Computed values

Compound  Symmetry  Case  Functional  Remark  Result
ORbSbSe  Cc, #9  -  r2SCAN+rVV10  -  hull distance 39 meV/atom; cohesive energy (E_coh) 3.52 eV per atom; density ρ 4.42 g/cm3; formation energy E_f calculated with spin–orbit coupling (SOC) -1.219 eV per atom
FePtAl2  P4/mmm  -  PBEsol  without LO-TO splitting  highest Γ-point phonon frequency 451 1/cm
Am(OH)3  P63/m  -  r2SCAN  -  electric field gradient (EFG) Vzz at oxygen nuclei 13.1 ×10²¹ V/m²; EFG asymmetry parameter η at the O site 0.04; absolute value of the nuclear quadrupole coupling constant of oxygen 8.08 MHz; frequency of the uppermost O NQR line 2.42 MHz; electric field gradient (EFG) Vzz at hydrogen nuclei 4.55 ×10²¹ V/m²; EFG asymmetry parameter η at the H site 0.01
GaO₂PS₂  C2, #5  -  r2SCAN  signs depend on the cell's orientation  d23 coefficient for second-harmonic generation -4.47 pm/V; d16 coefficient for second-harmonic generation 3.93 pm/V; d14 coefficient for second-harmonic generation -2.64 pm/V; d22 coefficient for second-harmonic generation 0.88 pm/V
Rb3Ac2PuO6  C2/m  -  r2SCAN shifted to the HSE06 gap  -  refractive index n for 589 nm light polarised almost normal to the a–b plane 1.88; n(589 nm, E nearly ⊥ ac) 1.99; refractive index for 589 nm light polarised at an angle of 7° to the a-axis 2.01
Ag₂MgSiTe₄  I4̄, #82  temperature: 600, carriers: electrons, doping: 19  r2SCAN  -  ε_inf specified in the AMSET settings 7.9; relative permittivity εr (static, AMSET input) 9.8; effective polar optical phonon energy ħω_po 23 meV; longitudinal modulus M passed to AMSET 62 GPa
CsFePuS3  P21/m  -  r2SCAN+rVV10  -  spin polarisation of the current 100 %
BeWN2  P63mc  (10-10) surface  r2SCAN  -  γ_surf 2.5 J/m²
ClDyO₄W  C2/m, #12  -  r2SCAN  -  ω_max 1013 1/cm; frequency of the uppermost LO branch as q → 0 1008 1/cm; average phonon frequency 330 1/cm; Debye temperature from the mean lattice vibrational frequency 634 K; widest gap in the phonon density of states 378 1/cm; vibrational zero-point energy 61.4 meV/atom
Sc3Pt2Au  P4/mmm  (001) surface, ending in half a plane of Au over Sc  r2SCAN  -  perpendicular relaxation of the outermost gold atoms away from the slab's central plane -0.16 Å
FePt₃Zn₂  P4/mmm, #123  -  r2SCAN  -  logarithmic derivative of the magnetic moment with respect to volume 0.30; incompressibility K 197 GPa
F₆FrGaNi  Imma, #74  -  r2SCAN+U  -  CBM effective mass 0.54 mₑ
2H-lead diiodide  -  -  r2SCAN+rVV10  -  mean Bader basin volume V_Bader of Pb 26.8 Å^3; mean Bader basin volume V_Bader of I 49.7 Å^3
C₃MoTi₃(001) slab  Cmcm, #63  film 8.6 angstroms in thickness  r2SCAN  -  electron work function 4.2 eV
AsCs₄H₅O₁₆Se₃  P2₁, #4  -  r2SCAN + spin-orbit coupling  -  spin splitting ΔEVB 0.00 meV; magnitude of the conduction-band spin splitting 0.00 meV
P63mc ZnS(0001)A [4H polytype] on P63/mmc SrAgP(0001)  -  -  r2SCAN+rVV10 with HSE06 band edges  -  Ev(film) - Ev(substrate) -2.33 eV; Ec(film) - Ec(substrate) 0.17 eV
Ba3CaZn4Sn4  C2/m  -  PBEsol  -  average DOS within approximately ±0.4 eV of the Fermi level 0.360 states/eV per atom
PoRb₄Se  P4/mmm, #123  -  r2SCAN shifted to the HSE06 gap + spin-orbit coupling  -  long-wavelength limit of the optical refractive index n∞ 1.93; high-frequency dielectric constant ε∞ 3.71; index of refraction at 589 nm 2.15; Δn (long-wavelength limit) 0.015; birefringence at 589 nm 0.117; direct-transition absorption onset at α = 1 × 10⁴ cm⁻¹ 2.05 eV
Bi₅O₂S₅  C2/m, #12  -  r2SCAN  -  C_abs/V of a small sphere in water (400–700 nm) 5.9 μm²/μm³; C_abs/V of a small sphere in water (700–1350 nm) 3.3 μm²/μm³
CGeO₇Y₂  P1̄, #2  calculated at 300 K  r2SCAN  -  percentage ratio of third-order to harmonic forces under classical thermal sampling 13; 4ph percentage of the scattering rate of heat-carrying modes 9; coherence contribution to lattice thermal conductivity in percent 12
BeCd₃Te₄  I4̄2m, #121  -  r2SCAN and r2SCAN+rVV10  -  no 2.738; refractive index for light polarized along the c axis 2.708
Cr₂GaO₇Sr₂Y  Ima2, #46  -  r2SCAN+U  -  a-axis hole mass mh,a 0.56 mₑ; m*h,b 11 mₑ; hole mass parallel to the c-axis 11 mₑ
C₅H₅CuN₃O₆  C2/c, #15  -  HSE06  -  maximum absolute site-projected moment within Cu spheres 0.75 Bohr magnetons
Co₃NiRu₃  R3m, #160  -  r2SCAN  -  magnetic moment per atom 1.1 μ_B/atom
In(101) coating on CaWO₄(001) (scheelite type)  -  -  r2SCAN+rVV10  this method failed a lab check: a work of adhesion's change between two substrates  ideal work of separation (W_sep) 0.330 J/m²; work of adhesion (limited to the metal's work of cohesion) 0.328 J/m²; contact angle θ 111 deg
AuNiPd₄  Pmmm, #47  -  r2SCAN  -  absolute local spin moment on Ni including SOC 1.20 Bohr magnetons; net spin magnetisation including spin-orbit coupling 1.89 μB per formula unit
GeOTi₃  Pm3̄m, #221  -  PBEsol  -  formation energy per atom -1.3 eV per atom
ZnIn₂Se₄(100) (I4̄) grown on CdGeAs₂(100) (I4̄2d)  -  -  r2SCAN+rVV10  -  separation work 1.22 J/m²; shortest film–substrate distance 2.44 Å; dipole-induced potential shift at the interface 0.94 eV
orthorhombic inverse perovskite OSiSr₃  -  Sc_{Sr} defect  a hydrogen-like model (on r2SCAN+rVV10's band mass)  a hydrogen-like estimate  depth of the defect donor level from the conduction band edge (HSE06 hybrid functional) 0.00 eV; HSE06 depth of the defect's deepest level from the nearer band edge 0.00 eV
SbSc₂Te  P4/mmm, #123  -  r2SCAN+rVV10  -  bare conduction-electron plasma energy Ep 4.18 eV; lowest-energy plasmon 16.25 eV; solar-weighted absorptance of an optically thick sample 59 %; T_lum (film thickness 10 nm) 43 %; width of the hyperbolic frequency range 0.00 eV; absorptive part ε2 of the interband dielectric function averaged from 800 to 2500 nm 7.0
scandium orthoniobate (ScNbO₄)  C2/m, #12  hole carriers  r2SCAN + spin-orbit coupling  The holes are so heavy that they may hop rather than move in bands, which the calculation assumes  S (900 K, doping 1e+18 cm⁻³) 888 uV/K; S (900 K, doping 1e+19 cm⁻³) 690 uV/K; S (900 K, doping 1e+20 cm⁻³) 491 uV/K; S (900 K, doping 1e+21 cm⁻³) 292 uV/K
AgCdKS₂  P2/c, #13  -  PBEsol  -  volume 26 Å³/atom